Simulation summary

Crystal & Symmetry & Functional & Result \\
\hline
Mo2BSi & P63/mmc & r2SCAN+SOC & cell volume (Z = 2) 104.3 Å³ \\
Zn$_{3}$Ga$_{2}$Te$_{2}$O$_{12}$ & C2, No. 5 & r2SCAN meta-GGA & cell volume 448.8 Å³; number of atoms in the cell 38 \\
zinc blende indium monophosphide & F$\bar{4}$3m, No. 216 & r2SCAN meta-GGA & cell volume (8 atoms) 205.8 Å³ \\
LiCrSiO4 & Imma & r2SCAN meta-GGA & cell volume 255.9 Å³; number of formula units Z 4 \\
Cs$_{6}$OCl$_{4}$ & R$\bar{3}$c, No. 167 & DFT-LDA & cell volume (hexagonal axes) 2267 Å³; number of formula units Z 6 \\
YZnPtGe2 & F222 & PET-OMat-S (machine-learned potential) & cell volume (Z = 4) 368.7 Å³ \\
VWMo$_{2}$Si$_{8}$ & P4/mmm, No. 123 & MS0 & cell volume (12 atoms) 158.5 Å³; volume per atom 13.21 Å³ \\
TaW$_{2}$CN$_{2}$ & Amm2, No. 38 & DFT-LDA & cell volume (12 atoms) 122.6 Å³ \\